Computed values

Ti$_{2}$VMoSe$_{8}$ (space group Cm) by r2SCAN+rVV10 -> average nearest-neighbor distance at the 6-coordinate V site 2.506 Å